Calculated properties

Formula; Space group; System; measured; Functional; Remark; Result
Ni3B; Pnma; -; formation enthalpy -88.9 kJ/mol, or -0.23 eV/atom (orthorhombic, 298 K); BLYP; -; formation energy -0.19 eV per atom
CrPd2Pt; I-4m2; -; -; r2SCAN; -; "field gradient Vzz (Cr) -1.05 ×10²¹ V/m²; quadrupole coupling size (Cr) 3.80 MHz; highest NQR line (Cr) 1.92 MHz"
Mg6Si2N; Fm-3m; (111) slab, 9.8 Å film; -; HSE06; -; surface electron affinity 3.53 eV
ZrFe5; F-43m; at 5 GPa; -; HISS; -; lowest optical phonon at the zone centre (negative if imaginary) 146.6 cm⁻¹
Rh3Co4Ru; Cm; -; -; r2SCAN; -; "density of states within about 0.2 eV of the Fermi level 0.913 states/eV per atom; spin polarisation near the Fermi level -35.17 %; largest spin moment on one atom 2.219 μB"
K2PrZr(PO4)3; P213; -; -; r2SCAN; -; "mean Bader basin volume (K) 21.6 Å³; mean Bader basin volume (Pr) 18.1 Å³; mean Bader basin volume (Zr) 10.1 Å³; mean Bader basin volume (P) 2.8 Å³; mean Bader basin volume (O) 17.6 Å³"
NbAsS; Immm; -; -; SevenNet-0 (machine-learned potential); without LO-TO splitting; highest zone-center phonon frequency 299 cm⁻¹
cubic SrN2O6(100)/polar orthorhombic ZrO2(110) interface; -; -; -; r2SCAN+rVV10; -; "work of separation 0.667 J/m²; shortest distance across 2.28 Å; interface dipole 0.592 eV"
body-centered cubic Li(100)/hexagonal KSnAs(10-10) interface; -; -; -; r2SCAN+rVV10; this method failed a lab check: work of separation; work of separation 0.93 J/m²
dihafnium nitride; P-3m1; -; -; r2SCAN; -; "plasma frequency 4.23 eV; rms Fermi velocity 3.90 ×10⁵ m/s; resistivity times mean free path 11.8 ×10⁻¹⁶ Ω m²; lowest plasma frequency 4.09 eV; highest plasma frequency 4.51 eV; resistivity times mean free path along best axis 10.9 ×10⁻¹⁶ Ω m²"
GdPaMn4Si4; P4/mmm; -; -; r2SCAN; -; "field gradient Vzz (Gd) -3.54 ×10²¹ V/m²; field gradient's asymmetry (Gd) 0.81; quadrupole coupling size (Gd) 109 MHz; highest NQR line (Gd) 60.0 MHz; field gradient Vzz (Mn) -1.76 ×10²¹ V/m²; field gradient's asymmetry (Mn) 0.65"
P63mc InN(10-10) on I-42m Ag2ZnSnS4(001); -; -; -; r2SCAN+rVV10; -; "work of separation 0.986 J/m²; shortest distance across 2.15 Å; interface dipole -0.0308 eV"